At the LDA level, 4H-SiC (relaxed from P63mc polymorph 1) (remark: doubtful: it includes the strain energy of another functional's geometry) shows a ΔE relative to R3m of -0.55 meV per atom.